DFT results

MS-PBEl run on UV₂ intermetallic [P6/mmm, #191] finished: cell volume V = 48.31 Å³, number of atoms in the cell = 3